[the learned potential PET-MAD, at its own relaxed structure and not DFT's] Pt3Cu3Al2 [Cmmm]: volume by a learned potential = 13.51 Å³ per atom, formation energy by a learned potential = -0.624 eV per atom, energy above rivals by a learned potential = 28 meV per atom
[the learned potential PET-MAD, at its own relaxed structure and not DFT's] LaZn2SiP [P3m1]: volume by a learned potential = 20.88 Å³ per atom, formation energy by a learned potential = -0.652 eV per atom, energy above rivals by a learned potential = 97 meV per atom